| compound | space group | case | method | remark | result | expt. |
|---|---|---|---|---|---|---|
| TiRh6Al5 | Cmmm | - | r²SCAN | - | σ_abs/V for a small spherical nanoparticle in water at λ = 400–700 nm 11 μm²/μm³; σ_abs/V for a small spherical nanoparticle in water at λ = 700–1350 nm 6.8 μm²/μm³ | - |
| MgFe2O5 | Cmcm | at 300 K | r2SCAN+U | - | intragranular κ_lat along the a axis (grain size 100 nm) 4.3 W/m-K; lattice contribution to the thermal conductivity along b within one grain of size 100 nm 5.1 W/m-K; lattice contribution to the thermal conductivity along c within one grain of size 100 nm 5.7 W/m-K | - |
| CaAg2CoF6 | P21/c, no. 14 | - | r2SCAN+U | - | stiffness coefficient c44 21.4 GPa; stiffness coefficient c55 17.1 GPa; stiffness coefficient c66 29.9 GPa; stiffness coefficient c15 0.7 GPa; stiffness coefficient c25 2.6 GPa; stiffness coefficient c35 -3.7 GPa | - |
| Ba2AuGa | P21/m, no. 11 | - | r²SCAN | - | real relative permittivity (n² − k²) at 633 nm -1.9; imaginary permittivity ε″ at 633 nm 13 | - |
| NaBa3NbO6 | R-3c, no. 167 | - | r²SCAN | - | ε_inf 4.00; ionic dielectric constant 18.0; refractive index 2.00; birefringence magnitude 0.063; normal-incidence reflectivity from ε∞ 0.111; electronic polarizability volume 21.8 Å³ per formula unit | - |
| Ra4AmO5 | I4, no. 79 | - | r²SCAN | - | net magnetic moment μ 0.00 μB per atom | - |
| In2Ta3Cl9 | C2/m, no. 12 | Se substituting for Cl, site 4g at 0 0.27 0, in the growth that favours it most | r2SCAN+rVV10 with HSE06 band edges | further charges may be stable | formation energy for EF in the middle of the band gap -0.14 eV | - |
| CaB2O4 | P21/c, no. 14 | - | r2SCAN+U | - | ρ 3.33 g/cm^3; energy relative to the most stable decomposition products 28 meV/atom | CaB2O4 (calciborite, Pccn): density = 2.88 g/cm³ (directly measured, natural mineral) |